| Crystal | Space group | Case | Method | Remark | Result |
|---|---|---|---|---|---|
| TiMg$_{3}$SrN$_{4}$ | I4$_{1}$/a | Al$_\text{Ti}$ defect, in the growth that favours it most | r²SCAN with HSE06 band edges | further charges may be stable | formation energy at the VBM for charge state 0 1.16 eV; formation energy at the VBM for charge state -1 1.81 eV |
| Al2GeSe | I-42d | F on Se's site, in the growth that favours it most | r²SCAN with HSE06 band edges | - | formation energy at the VBM for charge state +1 1.28 eV; formation energy at the VBM for charge state 0 2.52 eV; formation energy at the VBM for charge state -1 3.38 eV |
| BaHfO$_{9}$Si$_{3}$ | P$\bar{6}$c2, hexagonal | silicon vacancy, under the most favorable growth conditions for the defect | r²SCAN with HSE06 band edges | - | formation energy at the VBM for charge state +2 3.58 eV; formation energy at the VBM for charge state +1 4.75 eV; formation energy at the VBM for charge state 0 6.23 eV; formation energy at the VBM for charge state -1 8.86 eV; formation energy at the VBM for charge state -2 11.85 eV; formation energy at the VBM for charge state -3 15.29 eV |
| AlZn$_{2}$CuSe$_{4}$ | I-42m | Zn$_\text{Cu}$ defect, in the growth that favours it most | r²SCAN with HSE06 band edges | - | formation energy at the VBM for charge state +1 -0.67 eV; formation energy at the VBM for charge state 0 1.55 eV; formation energy at the VBM for charge state -1 4.37 eV |